Simulation summary

[r²SCAN + spin-orbit coupling] CsHgSbTe3 (Cmc21): valence spin splitting = 3 meV, conduction spin splitting = 11 meV, conduction spin splitting coefficient α = 0.28 eV Å